DFT results

At the PET-MAD-S 1.6 (machine-learned potential) level, Ge4RuP4 (P1) (+3% biaxial strain parallel to (001)) shows a lowest optical phonon at the zone centre (negative if imaginary) of 127.3 cm⁻¹.